First-principles data

Task: estimate the r²SCAN result for Sc3CSe2 (space group C2/m, no. 12).
Answer: unit-cell volume (Z = 4) 424.3 Å³

Q: What does r²SCAN give for MoNiSi (space group Imma, no. 74)?
A: The unit-cell volume (12 atoms) is 145.8 Å³.

Task: estimate the DFT-LDA result for B3P2Sb (space group Imm2, no. 44).
Answer: unit-cell volume (Z = 2) 159.9 Å³

Q: What does DFT-LDA give for CaF2 (space group Pnma)?
A: The unit-cell volume (12 atoms) is 137.3 Å³.

Task: estimate the GGA-PBEsol result for InGaAs2 (space group Cm, no. 8).
Answer: unit-cell volume 203.7 Å³, number of atoms in the cell 8 and volume per atom 25.46 Å³

Q: What does r2SCAN+rVV10 give for LiBaI3 (space group Cmcm)?
A: The unit-cell volume is 717.6 Å³ and the number of formula units Z is 4.

Q: What does DFT-LDA give for MoO3 (space group C2/c, no. 15)?
A: The unit-cell volume (64 atoms) is 885.8 Å³ and the volume per atom is 13.84 Å³.

Task: estimate the LAK result for Ca2SiTe4 (space group I-42m, no. 121).
Answer: unit-cell volume (14 atoms) 613.8 Å³ and volume per atom 43.85 Å³

Q: What does r2SCAN+rVV10 give for K2CrTe2 (space group C2/m, no. 12)?
A: The unit-cell volume (20 atoms) is 709.8 Å³.

Task: estimate the GGA-PBE result for CdHgSSe (space group R3m, no. 160).
Answer: unit-cell volume (hexagonal axes) 340.9 Å³ and number of formula units Z 3

Task: estimate the r²SCAN result for Mg3P2 (space group P-3m1, no. 164).
Answer: unit-cell volume 97.20 Å³ and number of atoms in the cell 5

Task: estimate the rev-vdW-DF2 result for NbSiCSn (space group P3m1, no. 156).
Answer: unit-cell volume (Z = 3) 200.1 Å³